Simulation summary

DFT-r2SCAN gives rhombohedral Sc4Pt2Ga (No. 166) an absorption of a small sphere in water (400 to 700 nm) of 20 μm²/μm³ and an absorption of a small sphere in water (700 to 1350 nm) of 6.1 μm²/μm³.
DFT-r2SCAN gives tetragonal Cr2N (dichromium nitride) (No. 141) an absorption of a small sphere in water (400 to 700 nm) of 15 μm²/μm³ and an absorption of a small sphere in water (700 to 1350 nm) of 5.3 μm²/μm³.
DFT-r2SCAN gives tetragonal MgNi2RhC (No. 123) an absorption of a small sphere in water (400 to 700 nm) of 21 μm²/μm³ and an absorption of a small sphere in water (700 to 1350 nm) of 5.5 μm²/μm³.
DFT-r2SCAN predicts that rhombohedral La3Ni2Rh7 (No. 166) has an absorption of a small sphere in water (400 to 700 nm) of 13 μm²/μm³ and an absorption of a small sphere in water (700 to 1350 nm) of 3.2 μm²/μm³.
DFT-r2SCAN gives Sc3TiC2Se2 (P3m1) an absorption of a small sphere in water (400 to 700 nm) of 12 μm²/μm³ and an absorption of a small sphere in water (700 to 1350 nm) of 3.7 μm²/μm³.